Calculated properties

| Formula | Space group | Case | Method | Remark | Result |
|---|---|---|---|---|---|
| trigonal Li3PrSb2 | P-3m1 | p-type carriers | HSE06 hybrid DFT | - | Seebeck coefficient at 600 K (doping 1e+18 per cm³) -6 μV/K; Seebeck coefficient at 600 K (doping 1e+19 per cm³) 63 μV/K; Seebeck coefficient at 600 K (doping 1e+20 per cm³) 105 μV/K |
| orthorhombic La2(CN2)NCl | Cmmm | p-type carriers | HSE06 + SOC | - | Seebeck coefficient at 600 K (doping 1e+18 per cm³) 651 μV/K; Seebeck coefficient at 600 K (doping 1e+19 per cm³) 453 μV/K; Seebeck coefficient at 600 K (doping 1e+20 per cm³) 258 μV/K; Seebeck coefficient at 600 K (doping 1e+21 per cm³) 74 μV/K |
| ε-CoSi | - | p-type carriers | r2SCAN + SOC | The undoped crystal's own electrons and holes change the coefficient by 10 μV/K or more up to 10²¹ per cm³ at 300 K, up to 10²¹ at 600 K and up to 10²¹ at 900 K, and the second set's often at heavier doping and lower temperature too. Those values, of which some even have their sign reversed, hang on the overlap, and on giving electrons and holes the same relaxation time. HSE06 gives these bands no gap | Seebeck coefficient at 600 K (doping 1e+18 per cm³) -7 μV/K; Seebeck coefficient at 600 K (doping 1e+19 per cm³) -6 μV/K; Seebeck coefficient at 600 K (doping 1e+20 per cm³) 2 μV/K; Seebeck coefficient at 600 K (doping 1e+21 per cm³) 63 μV/K |
| GeIr2Se5 | P2/m | holes | r2SCAN + SOC | The undoped crystal's own electrons and holes change the coefficient by 10 μV/K or more up to 10¹⁸ per cm³ at 600 K and up to 10¹⁹ at 900 K, and the second set's often at heavier doping and lower temperature too. Those values, of which some even have their sign reversed, hang on the gap, and on giving electrons and holes the same relaxation time. r2SCAN usually makes a gap too narrow. HSE06 gives these bands a gap of 1.30 eV | Seebeck coefficient at 600 K (doping 1e+18 per cm³) 687 μV/K; Seebeck coefficient at 600 K (doping 1e+19 per cm³) 546 μV/K; Seebeck coefficient at 600 K (doping 1e+20 per cm³) 348 μV/K; Seebeck coefficient at 600 K (doping 1e+21 per cm³) 152 μV/K |
| monoclinic BaMg3TiN4 | Cm | p-type carriers | HSE06 + SOC | - | Seebeck coefficient at 600 K (doping 1e+18 per cm³) 720 μV/K; Seebeck coefficient at 600 K (doping 1e+19 per cm³) 522 μV/K; Seebeck coefficient at 600 K (doping 1e+20 per cm³) 328 μV/K; Seebeck coefficient at 600 K (doping 1e+21 per cm³) 161 μV/K |
| trigonal Cs2LiScI6 | P-3m1 | conduction-band electrons | HSE06 + SOC | - | Seebeck coefficient at 600 K (doping 1e+18 per cm³) -705 μV/K; Seebeck coefficient at 600 K (doping 1e+19 per cm³) -507 μV/K; Seebeck coefficient at 600 K (doping 1e+20 per cm³) -313 μV/K; Seebeck coefficient at 600 K (doping 1e+21 per cm³) -140 μV/K |
| orthorhombic LaTe2 | Pma2 | conduction-band electrons | r2SCAN + SOC | The undoped crystal's own electrons and holes change the coefficient by 10 μV/K or more up to 10²⁰ per cm³ at 300 K, up to 10²⁰ at 600 K and up to 10²¹ at 900 K, and the second set's often at heavier doping and lower temperature too. Those values, of which some even have their sign reversed, hang on the overlap, and on giving electrons and holes the same relaxation time. r2SCAN can close a real gap. HSE06 gives these bands no gap | Seebeck coefficient at 600 K (doping 1e+18 per cm³) 75 μV/K; Seebeck coefficient at 600 K (doping 1e+19 per cm³) 73 μV/K; Seebeck coefficient at 600 K (doping 1e+20 per cm³) 45 μV/K; Seebeck coefficient at 600 K (doping 1e+21 per cm³) -60 μV/K |
| Tm2S3 | R-3c | electrons | HSE06 hybrid DFT | - | Seebeck coefficient at 600 K (doping 1e+18 per cm³) -751 μV/K; Seebeck coefficient at 600 K (doping 1e+19 per cm³) -552 μV/K; Seebeck coefficient at 600 K (doping 1e+20 per cm³) -354 μV/K; Seebeck coefficient at 600 K (doping 1e+21 per cm³) -158 μV/K |